Simulation summary

[r²SCAN] trigonal NaMgCuF6 in P312, trigonal (remark: other calculations of this phase find no net moment): magnetic moment per formula unit = 2.00 μB
[optB86b-vdW] PdPtHfS6 in P312: magnetic moment per formula unit = 0.00 μB
[r²SCAN] triclinic Ag2NiGeS4 in P1, triclinic: magnetic moment per formula unit = 0.00 μB
[r²SCAN] tetragonal ScCu4Zn8 in I4/mmm, tetragonal: magnetic moment per formula unit = 0.00 μB
[PBE+U] cubic perovskite rubidium cobalt fluoride (remark: in its own antiferromagnetic order): magnetic moment per formula unit = 0.00 μB
[r²SCAN] orthorhombic VMn6Ge6 in Immm, orthorhombic: magnetic moment per formula unit = 10.9 μB
[r²SCAN] cubic ScTc2Al in Fm-3m, cubic: magnetic moment per formula unit = 0.00 μB
[r2SCAN+rVV10] LaSb3O9 in Cmcm: magnetic moment per formula unit = 0.00 μB
[r²SCAN] orthorhombic PtCu5Al2 in Pbam, orthorhombic: magnetic moment per formula unit = 0.00 μB
[r²SCAN] hexagonal tantalum nitride in P6_3/mmc, hexagonal: magnetic moment per formula unit = 0.00 μB
[WC] trigonal praseodymium oxysulfide in P-3m1, trigonal (remark: other calculations of this phase find no net moment): magnetic moment per formula unit = 4.0 μB
[GGA-PBEsol] tetragonal La2MnGa10 in I4/mmm, tetragonal: magnetic moment per formula unit = 2.37 μB
[r²SCAN] PaZr in P4/mmm: magnetic moment per formula unit = 0.00 μB
[r²SCAN] orthorhombic ZrOsSi in Pnma, orthorhombic: magnetic moment per formula unit = 0.00 μB
[r²SCAN] rock-salt CsBr in Fm-3m: magnetic moment per formula unit = 0.00 μB
[r²SCAN] MnGeTe3 in Cc: magnetic moment per formula unit = 0.00 μB
[r²SCAN] tetragonal Fe2NiW in P4/mmm, tetragonal (remark: doubtful: the cells may be in different spin or electronic states, so their differences needn't come from the stated change): magnetic moment per formula unit = 2.03 μB
[r²SCAN] YNiO3 in Pnma: magnetic moment per formula unit = 1.0 μB
[r²SCAN] Sc3Ru3GeSi2 in P-62m: magnetic moment per formula unit = 0.00 μB
[PW91] trigonal FePtNi2 in P3m1, trigonal (remark: another spin order may be lower): magnetic moment per formula unit = 4.37 μB
[r²SCAN] YbGaSi in P-6m2: magnetic moment per formula unit = 0.00 μB
[r2SCAN+U] monoclinic Mn(SO4)F in C2/c, monoclinic: magnetic moment per formula unit = 0.00 μB
[r2SCAN+rVV10] orthorhombic Y2MnBBi in Cmmm, orthorhombic (remark: the magnetic order is undecided): magnetic moment per formula unit = 0.00 μB
[HSE] orthorhombic Ta6Cr2FeCo3 in Immm, orthorhombic (remark: another spin order may be lower): magnetic moment per formula unit = 5.40 μB